Calculated properties

Formula; System; Functional; Formation energy in the +2 charge state with the Fermi level at the valence band maximum [eV]; Formation energy in the +1 charge state with the Fermi level at the valence band maximum [eV]; Formation energy in the 0 charge state with the Fermi level at the valence band maximum [eV]; Formation energy in the -1 charge state with the Fermi level at the valence band maximum [eV]; Formation energy in the -2 charge state with the Fermi level at the valence band maximum [eV]
beta-GeS2; Ge on the S site (GeS), crystallographic site 4e at (0.33, 0.03, 0.8), synthesis conditions most favoring the defect; r2SCAN+rVV10 with HSE06 band edges; -0.46; 0.64; 1.42; 3.54; 6.02